Computed values

[r2SCAN+rVV10] AgAlSeTe [I2₁2₁2₁], for T = 300 K: κL along a in a single 100 nm grain = 0.59 W m-1 K-1, grain-interior phonon thermal conductivity parallel to b at 100 nm grain size = 0.57 W m-1 K-1, grain-interior phonon thermal conductivity parallel to c at 100 nm grain size = 0.49 W m-1 K-1
[r2SCAN+rVV10] GaPSe2S2 [P1], at 300 K: κL along a in a single 100 nm grain = 2.9 W m-1 K-1, grain-interior phonon thermal conductivity parallel to b at 100 nm grain size = 2.8 W m-1 K-1, grain-interior phonon thermal conductivity parallel to c at 100 nm grain size = 3.5 W m-1 K-1
[r2SCAN+U] calcite-type chromium orthoborate, for T = 600 K: κL along a in a single 100 nm grain = 15 W m-1 K-1, grain-interior phonon thermal conductivity parallel to b at 100 nm grain size = 15 W m-1 K-1, grain-interior phonon thermal conductivity parallel to c at 100 nm grain size = 14 W m-1 K-1
[r2SCAN+rVV10] CeKSe₄ [P4/nbm], for T = 300 K: κL along a in a single 100 nm grain = 2.0 W m-1 K-1, grain-interior phonon thermal conductivity parallel to b at 100 nm grain size = 2.0 W m-1 K-1, grain-interior phonon thermal conductivity parallel to c at 100 nm grain size = 0.63 W m-1 K-1
[DFT-r2SCAN] Al₃B₄LaO₁₂ [R32], for T = 300 K: κL along a in a single 100 nm grain = 7.7 W m-1 K-1, grain-interior phonon thermal conductivity parallel to b at 100 nm grain size = 7.7 W m-1 K-1, grain-interior phonon thermal conductivity parallel to c at 100 nm grain size = 6.8 W m-1 K-1
[DFT-r2SCAN] ytterbium orthotantalate [P2/c], for T = 600 K: κL along a in a single 100 nm grain = 3.0 W m-1 K-1, grain-interior phonon thermal conductivity parallel to b at 100 nm grain size = 2.1 W m-1 K-1, grain-interior phonon thermal conductivity parallel to c at 100 nm grain size = 3.1 W m-1 K-1
[r2SCAN+rVV10] GdH₂I₄U [P6̄m2], for T = 600 K: κL along a in a single 100 nm grain = 2.6 W m-1 K-1, grain-interior phonon thermal conductivity parallel to b at 100 nm grain size = 2.6 W m-1 K-1, grain-interior phonon thermal conductivity parallel to c at 100 nm grain size = 0.24 W m-1 K-1
[r2SCAN+rVV10] Ag₃S₂Se₂Ta [Cmm2], for T = 300 K: κL along a in a single 100 nm grain = 0.90 W m-1 K-1, grain-interior phonon thermal conductivity parallel to b at 100 nm grain size = 1.0 W m-1 K-1, grain-interior phonon thermal conductivity parallel to c at 100 nm grain size = 0.93 W m-1 K-1
[DFT-r2SCAN] AlCrGa₂S₆ [C2/c], for T = 600 K: κL along a in a single 100 nm grain = 1.6 W m-1 K-1, grain-interior phonon thermal conductivity parallel to b at 100 nm grain size = 1.8 W m-1 K-1, grain-interior phonon thermal conductivity parallel to c at 100 nm grain size = 2.4 W m-1 K-1
[DFT-r2SCAN] MgAl2GeN4 [I-42m], at 300 K: κL along a in a single 100 nm grain = 36 W m-1 K-1, grain-interior phonon thermal conductivity parallel to b at 100 nm grain size = 36 W m-1 K-1, grain-interior phonon thermal conductivity parallel to c at 100 nm grain size = 32 W m-1 K-1
[DFT-r2SCAN] YWN3 [Ama2], at 600 K: κL along a in a single 100 nm grain = 4.0 W m-1 K-1, grain-interior phonon thermal conductivity parallel to b at 100 nm grain size = 1.8 W m-1 K-1, grain-interior phonon thermal conductivity parallel to c at 100 nm grain size = 1.5 W m-1 K-1
[DFT-r2SCAN] O₆PdPt₂Zn [Cmmm], for T = 600 K: κL along a in a single 100 nm grain = 4.8 W m-1 K-1, grain-interior phonon thermal conductivity parallel to b at 100 nm grain size = 4.3 W m-1 K-1, grain-interior phonon thermal conductivity parallel to c at 100 nm grain size = 8.5 W m-1 K-1